Task: estimate the LDA result for Ba4O3 (#215).
Answer: lowest zone-centre optic mode frequency (negative when imaginary) 76.22 1/cm

Task: estimate the vdW-DF3-opt2 result for CaHOF (#160) (+0.8% equibiaxial strain in (0001)).
Answer: lowest zone-centre optic mode frequency (negative when imaginary) 232.7 1/cm

Task: estimate the GGA-PBEsol result for FeIr7 (#225) (remark: not the ground state).
Answer: lowest zone-centre optic mode frequency (negative when imaginary) 82.07 1/cm

Task: estimate the rev-vdW-DF2 result for GeSiC2 (#187).
Answer: lowest zone-centre optic mode frequency (negative when imaginary) 44.71 1/cm

Q: What does r²SCAN give for Cd4MnSe2Te3 (#44) (remark: not the ground state)?
A: The lowest zone-centre optic mode frequency (negative when imaginary) is 29.55 1/cm.

Task: estimate the GGA-PBEsol result for Zr2Ta3Si4 (#14).
Answer: lowest zone-centre optic mode frequency (negative when imaginary) 111.5 1/cm

Task: estimate the HSE result for Mg2ZnCdTi2O8 (Imm2).
Answer: lowest zone-centre optic mode frequency (negative when imaginary) 45.97 1/cm

Q: What does LDA give for Rb2PdTeSe (#44)?
A: The lowest zone-centre optic mode frequency (negative when imaginary) is 46.30 1/cm.

Task: estimate the MACE-MPA-0 (machine-learned potential) result for RbCd4P2As (#166) (+1.5% equibiaxial strain in (0001)).
Answer: lowest zone-centre optic mode frequency (negative when imaginary) 36.53 1/cm

Q: What does PET-MAD-S 1.6 (machine-learned potential) give for Sr2MgSe3 (#71)?
A: The lowest zone-centre optic mode frequency (negative when imaginary) is -102.4 1/cm.

Task: estimate the LDA result for Sn2TiSe6 (#148) (remark: doubtful: it relaxed to a cell whose proportions differ from the given one's by over 8%).
Answer: lowest zone-centre optic mode frequency (negative when imaginary) 44.06 1/cm

Q: What does GGA-PBEsol give for BaZnSbH (#156)?
A: The lowest zone-centre optic mode frequency (negative when imaginary) is 98.88 1/cm.

Q: What does vdW-DF2 give for MgLiVO4 (#63) (pressurized to 5 GPa)?
A: The lowest zone-centre optic mode frequency (negative when imaginary) is 113.6 1/cm.

Task: estimate the r2SCAN+D4 result for NaLi2AgI4 (#121).
Answer: lowest zone-centre optic mode frequency (negative when imaginary) 34.24 1/cm, orientationally averaged electronic relative permittivity εr,∞ 3.225, directionally averaged long-wavelength refractive index 1.796 and birefringence (ne − no) 0.026

Task: estimate the GGA-PBEsol result for SnGe5N8 (#216).
Answer: lowest zone-centre optic mode frequency (negative when imaginary) 148.7 1/cm, orientationally averaged electronic relative permittivity εr,∞ 7.324, directionally averaged long-wavelength refractive index 2.706 and birefringence (ne − no) 0.000

Task: estimate the vdW-DF3-opt2 result for YScCu2 (Fm-3m).
Answer: lowest zone-centre optic mode frequency (negative when imaginary) 82.78 1/cm

Q: What does GGA-PBEsol give for V2Si (I4/mcm)?
A: The lowest zone-centre optic mode frequency (negative when imaginary) is 136.9 1/cm.

Q: What does GGA-PBEsol give for InGaS2 (#31) (-1.6% axial strain in the [010] direction) (remark: doubtful: it relaxed to a cell whose proportions differ from the given one's by over 8%)?
A: The lowest zone-centre optic mode frequency (negative when imaginary) is 49.27 1/cm, the isotropic average of the lattice thermal conductivity tensor at room temperature is 5.173 W m⁻¹ K⁻¹ and the orientation-averaged phonon thermal conductivity at room temperature for isotopically pure material is 5.208 W m⁻¹ K⁻¹.

Task: estimate the N12 result for Ba3Se2Te (#164).
Answer: lowest zone-centre optic mode frequency (negative when imaginary) 54.22 1/cm, orientationally averaged electronic relative permittivity εr,∞ 5.567 and directionally averaged long-wavelength refractive index 2.359

Task: estimate the SOGGA result for LaIrGa3 (#107).
Answer: lowest zone-centre optic mode frequency (negative when imaginary) 63.18 1/cm

Q: What does PET-OMat-S (machine-learned potential) give for MnAu2Ga (Fm-3m) (on the lattice of MnCu2Ga)?
A: The lowest zone-centre optic mode frequency (negative when imaginary) is 149.5 1/cm.

Task: estimate the SevenNet-l3i5 (machine-learned potential) result for Ti6O (#162) (+2% biaxial (11-20) strain at constant perpendicular cell length).
Answer: lowest zone-centre optic mode frequency (negative when imaginary) 126.6 1/cm

Q: What does r²SCAN give for YGa3 (#221) (-2% equibiaxial strain in (001))?
A: The lowest zone-centre optic mode frequency (negative when imaginary) is 90.08 1/cm.

Q: What does GGA-PBEsol give for Ni3Sn (P63/mmc) (+1.6% biaxial strain in the (10-10) plane)?
A: The lowest zone-centre optic mode frequency (negative when imaginary) is 100.8 1/cm.

Task: estimate the MACE-MPA-0 (machine-learned potential) result for ilmenite TiNiO3 (R-3) (remark: not the ground state).
Answer: lowest zone-centre optic mode frequency (negative when imaginary) 172.1 1/cm

Q: What does GGA-PBEsol give for PdPtGeSi (#26)?
A: The lowest zone-centre optic mode frequency (negative when imaginary) is 69.60 1/cm, the λep is 0.330 and the electron mean free path at room temperature is 9.273 nm.

Task: estimate the HSE result for Hf3Pb (#63).
Answer: lowest zone-centre optic mode frequency (negative when imaginary) 54.54 1/cm

Q: What does PET-OMat-S (machine-learned potential) give for BeCd2Se3 (#9)?
A: The lowest zone-centre optic mode frequency (negative when imaginary) is 42.09 1/cm.

Task: estimate the GGA-PBEsol result for InGa2Al2P5 (#119).
Answer: lowest zone-centre optic mode frequency (negative when imaginary) 64.39 1/cm

Q: What does GGA-PBEsol give for Ca2Pd4SiGeBi2 (#38)?
A: The lowest zone-centre optic mode frequency (negative when imaginary) is -34.19 1/cm.

Task: estimate the MACE-MPA-0 (machine-learned potential) result for Ag2CdSiTe4 (I-42m).
Answer: lowest zone-centre optic mode frequency (negative when imaginary) 35.20 1/cm

Q: What does MACE-MPA-0 (machine-learned potential) give for LaAuO2 (#166)?
A: The lowest zone-centre optic mode frequency (negative when imaginary) is 77.01 1/cm.